First-principles data

1. TaNbRu3 (space group Cmcm): GGA-PBEsol E_f -0.15 eV per atom
2. ZnGeAs2 (space group R3m): r²SCAN reflectivity at 450 nm 37 %, reflectivity at 550 nm 33 %, reflectivity at 633 nm 31 %, reflectivity at 650 nm 31 %
3. NiMnIn2O6 (space group P21/c, #14): r²SCAN+U bandgap pressure coefficient αP 16.7 meV/GPa, calculated bandgap volume deformation potential αV -3.16 eV, calculated derivative of the smallest direct gap with respect to ln V -3.03 eV, d(log moment)/d(log volume) 0.26, bulk modulus −V(∂P/∂V) 189 GPa
4. Mn4As3P (space group Pmm2): r²SCAN net spin moment 1.79 Bohr magnetons per atom
5. YZr2Zn (space group Immm, #71): r²SCAN average net Bader charge per Y atom 1.35 e, average net Bader charge per Zr atom 0.09 e, average net Bader charge per Zn atom -1.52 e
6. LaYCu2O2S2 (space group P4mm): r²SCAN second-order elastic constant C11 192 GPa, second-order elastic constant C12 50.1 GPa, second-order elastic constant C13 63.0 GPa, second-order elastic constant C33 122 GPa, second-order elastic constant C44 21.5 GPa, second-order elastic constant C66 48.4 GPa
7. hexagonal YGaO3 (space group P63cm, #185): r²SCAN αe 1.53, electron polaron binding energy 115 meV, polaron mass for electrons 0.54 m0, mean polar LO phonon energy 74 meV
8. CsPdTe (space group Pnma, #62): r²SCAN net spin moment 0.00 Bohr magnetons per atom
9. AgHf4Te8 (space group F-43m): r²SCAN+rVV10 EFG Vzz (Ag) 0.00 ×10²¹ V/m², EFG Vzz (Hf) 5.28 ×10²¹ V/m², EFG asymmetry (Hf) 0.00, Hf quadrupolar coupling constant CQ (absolute value) 430 MHz, highest-frequency Hf NQR line 92.2 MHz
10. CaGa2O4 (space group P21/c, #14): HSE E_f -2.32 eV per atom
11. glassy Ca-doped SiO2 (11 cation % Ca): r²SCAN with HSE06's shift (remark: a learned potential made the glass) calculated Tauc gap 7.150 eV, refractive index n at λ = 633 nm 1.513
12. Sn2HgZnS4 (space group Cm): MACE-MPA-0 (machine-learned potential) isotropic shear modulus μ (Hill approximation) 14.57 GPa, VRH Young's modulus 39.06 GPa, VRH Poisson's ratio 0.340, longitudinal sound velocity vl (polycrystalline) 3.401 km/s, polycrystalline shear wave velocity 1.674 km/s, Debye temperature (elastic) 190.8 K